compound	space group	method	result
3R-silver nickel oxide	R-3m	r2SCAN meta-GGA	cell volume V (hexagonal axes, 12 atoms) 135.7 Å³
KSrGeNbO6	F-43m	r2SCAN meta-GGA	cell volume V 471.2 Å³; number of atoms in the cell 40; volume per atom 11.78 Å³
CdI2-type VI2	P-3m1	r2SCAN+rVV10	cell volume V (3 atoms) 95.79 Å³
CdMoCl6	R-3m	rev-vdW-DF2	cell volume V (hexagonal axes, Z = 3) 762.4 Å³
ZrNb2C3	P-3m1	r2SCAN meta-GGA	cell volume V (6 atoms) 70.80 Å³
Pd2Ag2Zn	I4/mmm	vdW-DF3-opt1	cell volume V 152.2 Å³; number of atoms in the cell 10; volume per atom 15.22 Å³
Cs2CdU3S8	R3m	r2SCAN+rVV10	cell volume V (hexagonal axes) 1411 Å³; number of atoms in the cell 42
CaPtIn2	Cmcm	r2SCAN meta-GGA	cell volume V 362.4 Å³; number of atoms in the cell 16; volume per atom 22.65 Å³
MgPb	P4/mmm	DFT (PBE)	cell volume V 52.86 Å³; number of formula units Z 1; volume per atom 26.43 Å³
YAg2GaSi	Cmcm	DFT (PBEsol)	cell volume V (20 atoms) 367.7 Å³
Hf2ZrMn	P4/mmm	r2SCAN meta-GGA	cell volume V 82.28 Å³; number of atoms in the cell 4
Rb2LiLaH6	Fm-3m	r2SCAN meta-GGA	cell volume V (40 atoms) 732.0 Å³